Simulation summary

Formula  Space group  System  Method  Remark  Result
HgO  P3221  holes  HSE06+SOC  -  maximum power factor divided by relaxation time at 300 K 25 ×10¹⁰ W/(m K² s); maximum power factor divided by relaxation time at 600 K 50 ×10¹⁰ W/(m K² s); maximum power factor divided by relaxation time at 900 K 56 ×10¹⁰ W/(m K² s)
cubic Ni2CoSn  F-43m  -  DFT (r2SCAN)  -  net magnetic moment μ 0.54 μB per atom
rhombohedral Hf2V3Cr  R-3m  -  r2SCAN+SOC  -  m_orb(Hf) for M ∥ c -0.006 Bohr magnetons; m_orb(V) for M ∥ c -0.033 Bohr magnetons; m_orb(Cr) for M ∥ c -0.075 Bohr magnetons; Hf orbital moment for magnetization along the a axis 0.006 Bohr magnetons; V orbital moment for magnetization along the a axis -0.052 Bohr magnetons; Cr orbital moment for magnetization along the a axis -0.031 Bohr magnetons
LaPt2As2  I4/mmm  -  PET-OMAD-S (machine-learned potential)  without LO-TO splitting  highest Γ-point phonon frequency 217 cm⁻¹
tetragonal WOBr4  I4  bromine-site sulfur, at the chemical potentials of the host's decomposition phases  r2SCAN+rVV10 with HSE06 band edges  further charges may be stable  E_form (EF at midgap) 1.69 eV
orthorhombic HfAsSe  Immm  -  DFT (r2SCAN)  -  ε1 at 633 nm 5.1; Im(ε) at 633 nm 15
BiAlO3  Pcca  (001) surface, 4.9 Å film  hybrid DFT (HSE06)  -  calculated minimum vertical band gap 3.715 eV
monoclinic Sc2NiCu6  C2/m  -  DFT (r2SCAN)  -  size of the Ni NMR quadrupolar coupling CQ 24.2 MHz; highest NQR transition frequency for Ni 12.1 MHz
monoclinic Si2C3  C2/m  -  HSE12  -  cell volume per atom 9.8 Å³/atom
trigonal TiMo3S5Te3  P3m1  -  HSE06+D3(BJ)  -  DOS near EF (about ±0.4 eV) 0.179 states/eV per atom
orthorhombic MgFe6Ga6  Immm  -  DFT (r2SCAN)  -  G-modulus 63.3 GPa; Young modulus 161 GPa; Poisson's ratio 0.27; density 7.10 g/cm3; bulk modulus (K) 117 GPa; universal anisotropy 0.81
Y2ScInN  P4/mmm  -  PET-OMat-S (machine-learned potential)  without LO-TO splitting  highest Γ-point phonon frequency 422 cm⁻¹